Calculations on Tl3Mn2VF9 in P-3m1 with r²SCAN+U yield a Curie-Weiss temperature θ_CW of -42 K.
With r²SCAN, we obtain for LiCa2TcN4 in Pmn21, #31 a theoretical E_g^dir of 2.66 eV.
Calculations on VIrGe in F-43m, #216 with r²SCAN yield a ⟨V_Bader⟩(V) of 10.3 Å^3, a ⟨V_Bader⟩(Ir) of 22.5 Å^3 and a ⟨V_Bader⟩(Ge) of 15.9 Å^3.
With r²SCAN+rVV10 with HSE06 band edges, we obtain for a Mg-site vacancy in Mg2HgSe3 in Cc, #9 (Wyckoff site 4a, x = 0.0, y = 0.25, z = 0.5) a zero-phonon line (ZPL) for electron capture at q = -1 of 0.94 eV, a d_FC (electron capture, initial charge state -1) of 0.55 eV, an average phonon energy for electron capture in charge state -1 of 22 meV, a lower bound on the HR factor for electron capture at charge -1 of 25.1 and a classical barrier height E_b for radiationless electron capture at defect charge -1 of 0.07 eV.
Calculations on a neutral Ti-site vacancy in Ti3Pt5 in Ibam, #72 (4a site (0, 0, 0.25), Ti-rich conditions) with r²SCAN yield a formation energy without structural relaxation of 3.48 eV and a total magnetic moment change ΔM of 0.0 μB.
Calculations on holes in Ba2La2ZnW2O12 in R-3 with r²SCAN with spin–orbit coupling (remark: The holes are so heavy that they may hop rather than move in bands, which the calculation assumes) yield a thermoelectric power (TEP) at 600 K with doping of 1e+18 per cubic centimetre of 823 μV/K, a thermoelectric power (TEP) at 600 K with doping of 1e+19 per cubic centimetre of 625 μV/K, a thermoelectric power (TEP) at 600 K with doping of 1e+20 per cubic centimetre of 426 μV/K and a thermoelectric power (TEP) at 600 K with doping of 1e+21 per cubic centimetre of 228 μV/K.
With G0W0 from r²SCAN, we obtain for HgTl3 in Pm-3m a G0W0 electron lifetime at 2 eV of 6.0 fs, a G0W0 electron inelastic scattering length at 2 eV of 8.0 nm, a G0W0 electron inelastic scattering length at 5 eV of 2.1 nm, a G0W0 quasiparticle lifetime of holes 2 eV below the Fermi level of 4.5 fs and a G0W0 hole inelastic mean free path at 2 eV of 3.8 nm.
Calculations on Mg3ZnTe4 in P-43m with r²SCAN+rVV10 yield a Debye sound velocity of 2.10 km s⁻¹, a maximum sound velocity over all directions of 4.06 km s⁻¹, a lowest elastic wave velocity along any direction of 1.49 km s⁻¹, an acoustic impedance Z (polycrystal) of 16.1 MRayl and an amorphous limit of the lattice thermal conductivity at 300 K from the Cahill model of 0.41 W/(m·K).
With r²SCAN, we obtain for Mn3B4 in Immm, #71 an average on-site IFC (Mn) of 236 N/m and an average on-site IFC (B) of 250 N/m.
Calculations on Sr2MgTe3 in P-3m1 with LDA yield a directional harmonic mean hole mass ⟨1/m_h*⟩⁻¹ of 0.299 m₀.
Calculations on NpBr3 in P63/m, #176 with r²SCAN+rVV10 and HSE06 yield a highest polar LO phonon frequency of 164 1/cm.
Calculations on Ni3InTe2 in I4/mmm with r²SCAN yield a d_NN(Ni–Te) of 2.48 Å and a d_NN(Ni–In) of 2.66 Å.
With r²SCAN, we obtain for Ca2PdPt4Si3 in P-4m2, #115 a D_calc of 9.87 g/cc.
With r²SCAN, we obtain for CrFe5Al4 in P4/mmm, #123 a log-log slope of magnetic moment versus volume of 1.42 and a bulk modulus under hydrostatic loading of 138 GPa.
With r²SCAN, we obtain for orthorhombic Y2Mo3O12 in Pbcn, #60 a B/G of 1.90, a longitudinal wave speed c_L of 4.13 km s⁻¹, a S-wave velocity V_S of 2.30 km s⁻¹, an average sound speed v_avg of 2.56 km s⁻¹, a Debye temperature θ_D of 277 K and an amorphous limit of the lattice thermal conductivity of 0.64 W/(m·K).
With r²SCAN, we obtain for alpha-WSi2 (at T = 300 K) a third- to second-order force ratio F_3/F_2 in percent at classical thermal displacements of 11, a percent of heat-carrying phonon scattering due to four-phonon processes of 3 and a Wigner coherence term as a percentage of total κ_L of 0.00.
With r²SCAN+rVV10, we obtain for GdAg3Cl6 in C2 a magnetization of 0.33 T.
With PET-OMAD-S (machine-learned potential), we obtain for InAl2P3 in P3m1 (at 1 GPa) a direction-averaged lattice contribution to the thermal conductivity at 300 K of 29.79 W/(m·K), a κ_ph(300 K) perpendicular to the c axis of 35.58 W/(m·K), a c-axis κ_lat at 300 K of 18.20 W/(m·K) and a direction-averaged lattice contribution to the thermal conductivity at 300 K with every element isotopically pure of 29.84 W/(m·K).
With HSE, we obtain for Sr2Bi2Se5 in P-3m1, #164 a theoretical electronic band gap of a single layer of 1.84 eV.
Calculations on Cu2InGaS4 in I-4 with HSE yield a cell volume per atom of 20.2 Å^3/atom.
With HSE, we obtain for W2(PO4)3 in P21/c, #14 a theoretical E_g^dir of 1.41 eV.
Calculations on the (121) face of Sr2MnTeO6 in I4/m, #87 (outermost layer a half layer of Te, subsurface SrO) with r²SCAN+U yield a displacement of surface tellurium atoms away from the middle of the slab of 0.18 Å.
With LDA, we obtain for Ti2AlAg in P4/mmm, #123 (remark: without LO-TO splitting) a highest-frequency Γ mode without LO–TO splitting of 333 1/cm.
Calculations on Sc3AsTe3 in P63/m with r²SCAN+rVV10 yield a Re(ε) at 633 nm of 12 and an imaginary part of the dielectric constant at a wavelength of 633 nm of 7.6.
Calculations on KMoCl6 in Cm with r²SCAN+U+rVV10 yield a m_h* (∥ b) of 16 m₀ and an effective mass of holes at 2° to the a-axis of 26 m₀.
Calculations on Ba2SrO3 in Immm (+1.5% uniaxial strain along [010]) with GGA-PBEsol yield a min. optical phonon freq. at Γ (imag. as negative) of -25.44 1/cm, a mean electronic dielectric constant ε_∞ of 4.176 and a n_∞ (orientational average) of 2.043.
Calculations on Mn2CoPtN in P4/mmm, #123 with r²SCAN yield a bulk modulus of 169 GPa.
With r²SCAN, we obtain for HfZrNi in Ima2, #46 a density of states at the Fermi level with spin-orbit coupling of 0.82 per eV per atom and a cohesive energy with SOC of 5.70 eV/atom.
With r²SCAN, we obtain for Zr4IrPd in P4/mcc, #124 an enthalpy of formation of -0.60 eV/atom.
Calculations on F substituting for Te in LiAlTe2 in I-42d, #122 (in the growth limit that most favours this defect) with r²SCAN+rVV10 with HSE06 band edges yield a formation energy (charge +1, Fermi level at VBM) of 0.53 eV, a formation energy (charge 0, Fermi level at VBM) of 2.16 eV, a formation energy (charge -1, Fermi level at VBM) of 3.90 eV, a formation energy (charge -2, Fermi level at VBM) of 7.19 eV and a formation energy (charge -3, Fermi level at VBM) of 10.87 eV.
With r²SCAN+U, we obtain for CaLaNiFeO6 in Pc, #7 an average phonon wavenumber of 314 1/cm, a first-moment Debye temperature of 602 K, a max. phononic bandgap width of 15 1/cm, a ZPE of 58.4 meV atom⁻¹ and a specific heat capacity at constant volume c_V (T = 298 K) of 0.520 J g⁻¹ K⁻¹.
Calculations on a Si-site vacancy in NaSi in C2/c, #15 (8f lattice site located at 0.06, 0.2, 0.69) with DD-RSH-CAM yield a transition level ε(2-/1-) measured from the VBM of 1.81 eV and a transition level ε(2-/1-) measured down from the CBM of 0.03 eV.